Calculated properties

Within r2SCAN, Mg4SnGe (R-3m) is found to have a 4p orbital population per Ge atom (occupied states) of 4.6 and an occupied Ge 4p band center relative to the valence band maximum of -2.63 eV.
La2MgPd4Sn3 (P-4m2) was studied in r2SCAN, where its 5d orbital population per La atom (occupied states) equals 2.1, its lanthanum 5d band centre (filled states only, Fermi level at zero) equals -2.06 eV, its 4f orbital population per La atom (occupied states) equals 0.1, its lanthanum 4f band centre (filled states only, Fermi level at zero) equals -1.69 eV, its 4d orbital population per Pd atom (occupied states) equals 9.4 and its palladium 4d band centre (filled states only, Fermi level at zero) equals -3.26 eV.
MnFePd6 (P4/mmm) was studied in r2SCAN, where its 3d orbital population per Mn atom (occupied states) equals 5.4, its manganese 3d band centre (filled states only, Fermi level at zero) equals -2.85 eV, its 3d orbital population per Fe atom (occupied states) equals 6.3, its iron 3d band centre (filled states only, Fermi level at zero) equals -3.94 eV, its 4d orbital population per Pd atom (occupied states) equals 9.3 and its palladium 4d band centre (filled states only, Fermi level at zero) equals -2.81 eV.
Within r2SCAN, Al2S3 (C2/m) is found to have a 3p orbital population per Al atom (occupied states) of 1.6, a 3p orbital population per S atom (occupied states) of 4.8 and an occupied S 3p band center relative to the valence band maximum of -2.83 eV.